{"compound": "Cl6Cs2MnTl", "space_group": "Fm-3m, No. 225", "method": "PET-OMat-S (machine-learned potential)", "cell volume [Å³]": 1281, "number of atoms in the cell": 40}
{"compound": "Ga8Ni3Pd", "space_group": "Pm-3m, No. 221", "method": "MACE-MPA-0 (machine-learned potential)", "conventional cell volume [Å³]": 193.5, "number of formula units Z": 1}
{"compound": "IrO8Ru2Ti", "space_group": "Pmmm, No. 47", "method": "PBE", "unit cell volume (12 atoms) [Å³]": 129.4}
{"compound": "K2TeO4", "space_group": "Fd-3m", "method": "r2SCAN", "volume of the conventional unit cell [Å³]": 1000, "number of atoms in the cell": 56}